Li5Be2Cd3P5 (P1), no spin | r2SCAN | density 3.56 g/cc | cohesion energy 2.91 eV atom⁻¹